C6H4P4N2F8 (P-1, #2) by r2SCAN+D4 => ρ_calc 1.95 g/cm3, energy relative to competing phases 214 meV/atom
Ag2B2S3Se (P1), P1 order with 42% unlike pairs by PET-OMat-S+D3(BJ) (machine-learned potential) => E_form -0.3 eV atom⁻¹
CuTa2P6O21 (P2_1/c, #14) by r2SCAN+U => absolute difference between majority- and minority-spin VBM energies 0.48 eV, absolute difference between majority- and minority-spin CBM energies 0.64 eV
L12 IrMn3 by GGA-PBE => E_form -0.2 eV atom⁻¹